Calculated properties

Crystal; Space group; Theory; Remark; Net moment per formula unit [μB]
CoNiCu; No. 156; rSCAN; other calculations of this phase find no net moment; 2.48
LiCoF₄; No. 18; r2SCAN+U; -; 0.00
BaFeMnP₂; No. 119; optB88-vdW; -; 1.02
MoSi; No. 129; r2SCAN meta-GGA; -; 0.00
TiCo₂; No. 194; r2SCAN meta-GGA; doubtful; 1.60
Ba4Mn2TiSnO11; P42/mmc; r2SCAN meta-GGA; -; 0.00
BaSrZrO₄; No. 62; HSE06 hybrid DFT; -; 0.00
V₂O₃F₄; No. 1; r2SCAN+U; -; 0.00
Li5Te4F; I-4; r2SCAN+rVV10; -; 0.00
MoNi₄Pt₅; No. 123; r2SCAN meta-GGA; -; 0.00
SrMgPt; No. 62; r2SCAN meta-GGA; -; 0.00
HfTi₃PtB₇; No. 164; r2SCAN meta-GGA; -; 0.00
Ba₃YInSb₄; No. 194; r2SCAN meta-GGA; -; 0.00
hexagonal MnPtGa; -; revTPSS; in its own antiferromagnetic order; 0.00
Ni₃CdZn₂Al₁₂; No. 141; r2SCAN meta-GGA; -; 0.00
ErAgSi; No. 189; HSE06 hybrid DFT; another spin order may be lower; 3.03